Calculated properties

According to r²SCAN, monoclinic Mg2AgAl2 (No. 12) (remark: metallic, and in good metals electrons carry most of the heat) has a bulk over shear modulus of 2.71, a longitudinal sound speed of 5.04 km/s, a transverse sound speed of 2.51 km/s, a mean sound speed of 2.81 km/s, a Debye temperature of 317 K and a minimum lattice thermal conductivity of 0.80 W/(m K). According to r2SCAN+rVV10, triclinic C10H11NO3S (No. 2) has a bulk over shear modulus of 1.96, a longitudinal sound speed of 3.85 km/s, a transverse sound speed of 2.12 km/s, a mean sound speed of 2.37 km/s, a Debye temperature of 336 K and a minimum lattice thermal conductivity of 1.0 W/(m K). At the r²SCAN level, tetragonal CoNi4 (No. 87) (remark: metallic, and in good metals electrons carry most of the heat) shows a bulk over shear modulus of 2.19, a longitudinal sound speed of 6.18 km/s, a transverse sound speed of 3.29 km/s, a mean sound speed of 3.67 km/s, a Debye temperature of 499 K and a minimum lattice thermal conductivity of 1.5 W/(m K). At the r²SCAN level, orthorhombic YZn2Al (No. 63) (remark: metallic, and in good metals electrons carry most of the heat) shows a bulk over shear modulus of 2.10, a longitudinal sound speed of 4.87 km/s, a transverse sound speed of 2.63 km/s, a mean sound speed of 2.94 km/s, a Debye temperature of 326 K and a minimum lattice thermal conductivity of 0.78 W/(m K). According to r²SCAN, rhombohedral Ni3Au2In2 (No. 166) (remark: metallic, and in good metals electrons carry most of the heat) has a bulk over shear modulus of 4.71, a longitudinal sound speed of 3.80 km/s, a transverse sound speed of 1.55 km/s, a mean sound speed of 1.75 km/s, a Debye temperature of 208 K and a minimum lattice thermal conductivity of 0.61 W/(m K). At the r²SCAN level, tetragonal Sc5Ru4Rh (No. 123) (remark: metallic, and in good metals electrons carry most of the heat) shows a bulk over shear modulus of 2.52, a longitudinal sound speed of 5.58 km/s, a transverse sound speed of 2.84 km/s, a mean sound speed of 3.18 km/s, a Debye temperature of 374 K and a minimum lattice thermal conductivity of 0.97 W/(m K). At the r²SCAN level, Bi6MoO12 (R-3) shows a bulk over shear modulus of 2.49, a longitudinal sound speed of 3.47 km/s, a transverse sound speed of 1.77 km/s, a mean sound speed of 1.99 km/s, a Debye temperature of 238 K and a minimum lattice thermal conductivity of 0.63 W/(m K). According to r2SCAN+rVV10, orthorhombic K3MoO(SH)S3 (No. 31) has a bulk over shear modulus of 1.76, a longitudinal sound speed of 3.92 km/s, a transverse sound speed of 2.23 km/s, a mean sound speed of 2.48 km/s, a Debye temperature of 255 K and a minimum lattice thermal conductivity of 0.56 W/(m K). According to r2SCAN+rVV10, monoclinic Sr2Mg2As3 (No. 12) has a bulk over shear modulus of 1.41, a longitudinal sound speed of 4.87 km/s, a transverse sound speed of 2.94 km/s, a mean sound speed of 3.25 km/s, a Debye temperature of 328 K and a minimum lattice thermal conductivity of 0.69 W/(m K). According to r²SCAN, 4H-AlN (No. 186) has a bulk over shear modulus of 1.58, a longitudinal sound speed of 10.9 km/s, a transverse sound speed of 6.38 km/s, a mean sound speed of 7.07 km/s, a Debye temperature of 964 K and a minimum lattice thermal conductivity of 2.8 W/(m K). As measured, AlN (wurtzite, P63mc) has a longitudinal speed of sound of 10127 m/s, a transverse speed of sound of 6333 m/s and a Debye temperature of 1150 K. At the r²SCAN level, Y3Fe2Sn4 (P-1) (remark: metallic, and in good metals electrons carry most of the heat) shows a bulk over shear modulus of 1.82, a longitudinal sound speed of 4.38 km/s, a transverse sound speed of 2.46 km/s, a mean sound speed of 2.74 km/s, a Debye temperature of 284 K and a minimum lattice thermal conductivity of 0.63 W/(m K). At the r²SCAN level, hexagonal CaAl2Ge2 (No. 194) (remark: metallic, and in good metals electrons carry most of the heat) shows a bulk over shear modulus of 1.76, a longitudinal sound speed of 5.50 km/s, a transverse sound speed of 3.13 km/s, a mean sound speed of 3.48 km/s, a Debye temperature of 371 K and a minimum lattice thermal conductivity of 0.84 W/(m K).